DFT results

Y2Ni2In (space group Cmmm), (001)-oriented surface, terminated by a half layer of Y, with Ni2In beneath | DFT (r2SCAN) | displacement of surface yttrium atoms away from the middle of the slab -0.22 Å
Ba2TiO4 (space group P21/c) | DFT (r2SCAN) | elastic stiffness C46 -3.3 GPa
YNiZnGe2 (space group I-4m2) | DFT (r2SCAN) | electric field gradient Vzz at Y 1.04 ×10²¹ V/m² | EFG asymmetry parameter η at the Y site 0.00 | electric field gradient Vzz at Ni 0.44 ×10²¹ V/m² | EFG asymmetry parameter η at the Ni site 0.00 | magnitude of the Ni quadrupole coupling constant 1.72 MHz | highest pure quadrupole resonance frequency of nickel 0.858 MHz
Ag5TeSe2 (space group I4/mmm) | r2SCAN+rVV10 | maximum ρλ over the transport axes 24.6 ×10⁻¹⁶ Ω m²